## CdGeN2 [I-42d]
DFT-HSE06 results
volume of the conventional unit cell: 207.8 Å³
number of atoms in the cell: 16
volume per atom: 12.99 Å³

## antifluorite Mg2Sn [Fm-3m]
DFT (LDA) results
conventional cell volume (12 atoms): 301.1 Å³
volume per atom: 25.09 Å³

## monoclinic SnEu3I8 [#6]
r2SCAN+rVV10 results
conventional cell volume: 443.5 Å³
number of atoms in the cell: 12

## monoclinic HfPtTeSe6 [#6]
r2SCAN+rVV10 results
unit-cell volume (Z = 8): 1809 Å³
volume per atom: 25.12 Å³